DFT results

cobalt diphosphide [P21/c] was studied in HSE06 + SOC, where its S (undoped, 600 K) equals 191 μV K⁻¹ and its S (undoped, 900 K) equals 125 μV K⁻¹.

Within r²SCAN+rVV10, Na2PbGeCl6 [R3] is found to have an in-plane (ab) electron effective mass of 1.3 m0 and an electron effective mass m_e* along the c direction of 0.95 m0.

Within r2SCAN, RbC4N5 [P21/c] is found to have an effective hole mass parallel to b of 20 m0, a hole effective mass along a direction 9° from [10−1] of 24 m0 and a m_h* (23° from c*) of 32 m0.

Ti2CoPt2CuZn2 [P-4m2] was studied in r2SCAN, where its absolute local spin moment on Co including SOC equals 1.67 μB.

A two-dimensional crystal of Mg2CoBr6 (magnesium cobalt bromide) [P-31m] (1 ML) was studied in HSE06, where its E_vac − E_VBM equals 7.9 eV.

SiSn [F-43m] (+1.5% (111) biaxial strain) was studied in SCAN0, where its calculated direct gap E_g,dir equals 1.979 eV, its strain-induced change in total energy equals 6.159 meV per atom and its mean biaxial stress (tension positive) equals 2.413 GPa.

Within HSE06, indium metaphosphate [Cc] is found to have a calculated minimum direct band gap of 6.64 eV, a mass density of 3.30 g/cm³ and an E_hull (compound itself excluded from the hull) of -77 meV per atom. In experiments on it, the density is 3.41 g/cm³ (monoclinic, experimental density).

Within PBEsol, ScInN2 (scandium indium nitride) [P3m1] is found to have a C33 of 156.7 GPa, a C44 of 48.53 GPa, a Poisson's ratio (Voigt–Reuss–Hill average) of 0.349, a longitudinal wave velocity of the polycrystalline aggregate of 6.179 km s⁻¹, a polycrystalline transverse sound velocity of 2.978 km s⁻¹ and a Debye temperature from elastic wave velocities of 406.2 K.

tantalum digermanide [P6222] was studied in PBEsol, where its shear modulus G equals 115 GPa and its elastic modulus (E) equals 281 GPa.

Within r²SCAN+rVV10, Ba4PdPtCl2 (barium palladium platinum chloride) [P2/m] is found to have a visible light transmittance of a 10 nm film of 66 %, a hyperbolic spectral bandwidth Δ(ħω) of 0.22 eV and an average imaginary part of the interband relative permittivity (800–2500 nm) of 4.1.

Within LAK, R-Nb2O5 [C2/m] (+1% biaxial strain in the (010) plane) is found to have a hole effective mass (harmonic mean over directions) of 1.972 m0.

Sc2MgPd4Ga [P4/mmm] was studied in r2SCAN, where its Sc 3d partial density of states at the Fermi level per eV per Sc atom equals 0.73, its Pd 4d partial density of states at the Fermi level per eV per Pd atom equals 0.21, its Ga 4s partial density of states at the Fermi level per eV per Ga atom equals 0.066 and its Ga 4p partial density of states at the Fermi level per eV per Ga atom equals 0.55.